DFT results

Calculations on a (001) slab of MgHg₂Cd₂Se₅ (space group I4̄m2) (terminated by a half layer of Hg, with Se and Hg beneath, from the bulk band edges) with r²SCAN+rVV10 yield a surface electron affinity of 5.0 eV. With r²SCAN+rVV10 with HSE06 band edges, we obtain for a trigonal hafnium disulfide (0001)/cubic zirconia(111) heterostructure a valence offset (film less substrate) of 0.51 eV and a conduction offset (film less substrate) of -2.63 eV. With r²SCAN+rVV10, we obtain for Sr₆Cu₃P₅ (space group P4₂mc) a mean Bader charge (Sr) of 1.44 e, a mean Bader charge (Cu) of -0.12 e and a mean Bader charge (P) of -1.65 e. Calculations on the P_Si-V_N associate in beta-Si₃N₄ with HSE06 (remark: P_Si–v_N can rearrange into a lower defect; some electrons of P_Si(-3) may be the host's own) yield a binding energy (positive if they attract) (Fermi level at the conduction band's bottom) of 0.85 eV. Calculations on GeAs₄Se₇ (space group P3̄m1) with r²SCAN+rVV10 yield a bulk modulus of 42 GPa. With r²SCAN, we obtain for a (110) slab of Ca₂RhCuGa (space group Imm2) (Ga-terminated, with Ca beneath and, on the other side, Ca-terminated, with RhCu beneath) a mean surface energy of 1.10 J/m² and a mean tensile surface stress averaged over directions of 1.4 N/m. With r²SCAN, we obtain for Sc₂MoO₆ (space group P4₂/mnm) an energy above hull of 50 meV/atom, a cohesive energy of 6.47 eV/atom and a density of 4.45 g/cm³. Calculations on MgIn2Se4 (space group R-3m) with HSE06+D3 yield a volume of 27 Å³ per atom. With r²SCAN+rVV10, we obtain for Cs₄Pb₃Cl₁₀ (space group I4/mmm) an energy above hull of 25 meV/atom, a cohesive energy of 3.37 eV/atom, a density of 4.03 g/cm³ and a formation energy with spin-orbit coupling of -1.819 eV/atom. Calculations on wolframite-type MnMoO4 (space group P2/c) with r²SCAN yield a lattice constant a of 4.738 Å, a lattice constant b of 5.726 Å, a lattice constant c of 4.943 Å and a cell angle β of 90.55 degrees. With r²SCAN+rVV10, we obtain for a random alloy of Te0.933S0.067 (space group P3121) a mean nearest neighbour distances (Te–Te) of 2.85 Å and a mean nearest neighbour distances (Te–S) of 2.49 Å. With r²SCAN+SOC, we obtain for holes in the valence band of Na₂SnGe₂O₆(OH)₂ (space group P1̄) (remark: The holes are so heavy that they may hop rather than move in bands, which the calculation assumes) a Seebeck coefficient at 600 K (doping 1e+18 per cm³) of 777 μV/K, a Seebeck coefficient at 600 K (doping 1e+19 per cm³) of 579 μV/K, a Seebeck coefficient at 600 K (doping 1e+20 per cm³) of 380 μV/K and a Seebeck coefficient at 600 K (doping 1e+21 per cm³) of 176 μV/K. Calculations on the point defect Mg_Ti in amorphous TiO (atomic ratio Ti:O = 33.3:66.7) with HSE06 (remark: this method missed its lab check; a learned potential made the glass) yield a standard deviation over sites of the vertical level above valence band (charge -1 to -2) of 0.15 eV. With r²SCAN shifted to the HSE06 gap, we obtain for BaSrH₃Br (space group P3m1) an onset of direct absorption at 1 per μm of 3.49 eV, a calculated onset above band gap of 0.46 eV, an onset of direct absorption at 10 per μm of 3.72 eV, a direct absorption at 589 nm of 0.00 per μm and an efficiency of an ideal solar cell 0.5 μm thick by direct absorption of 1.5 %. With MS2, we obtain for hexagonal Laves phase YOs₂ a volume of 18 Å³ per atom. With HSE06, we obtain for Mg3Nb6O11 (space group P-3m1) (-0.75% biaxial strain in the (0001) plane) a calculated band gap of 1.2 eV. With r²SCAN with HSE06 band edges, we obtain for interstitial N in LiBeN (space group P21/c) a transition level above valence band (+2/+1) of 0.16 eV, a transition level below conduction band (+2/+1) of 3.74 eV, a transition level above valence band (+1/0) of 1.09 eV, a transition level below conduction band (+1/0) of 2.81 eV, a transition level above valence band (0/-1) of 2.00 eV and a transition level below conduction band (0/-1) of 1.90 eV. With r²SCAN, we obtain for Sc3PtAl3Si2 (space group P-62m) an interband ε2 (3 eV) of 15 and an interband ε2 (5 eV) of 8.9. With HSE06, we obtain for BaGa₄Se₇ (space group Pc) (cell and ions relaxed in r2SCAN+rVV10) a calculated least direct gap of 2.61 eV. Experiment gives BaGa4Se7 (Pc) a band gap of 2.64 eV. With r²SCAN with HSE06 band edges, we obtain for a vanadium atom occupying a tungsten lattice site in Sr₃WO₆ (space group R3̄) (3a site at (0, 0, 0)) (remark: further charges may be stable) a transition level above valence band (+1/-1) of 1.40 eV, a transition level below conduction band (+1/-1) of 3.33 eV, a transition level above valence band (-1/-2) of 4.04 eV and a transition level below conduction band (-1/-2) of 0.70 eV. With r²SCAN+rVV10, we obtain for tetragonal barium hydride bromide (001) deposited on tetragonal tin dioxide (100) a work of separation of 0.291 J/m², a shortest distance across of 3.05 Å and an interface dipole of -0.502 eV. Calculations on PdAu₄Sn (space group C2/m) (+2.25% (010) biaxial strain) with r²SCAN yield a lowest optical phonon at the zone centre (negative if imaginary) of 23.91 cm⁻¹. Calculations on Fe₁₃Zn₃ (space group Amm2) with r²SCAN+SOC yield a spin magnetisation of 2.06 T. With HSE06, we obtain for the point defect F_O in wurtzite BeO (space group P6₃mc) a metastable transition level above valence band (+1/0) of 8.22 eV, a metastable transition level below conduction band (+1/0) of 1.35 eV, a metastable transition level above valence band (0/-1) of 7.39 eV, a metastable transition level below conduction band (0/-1) of 2.19 eV, a metastable transition level above valence band (-1/-2) of 9.42 eV and a metastable transition level below conduction band (-1/-2) of 0.15 eV.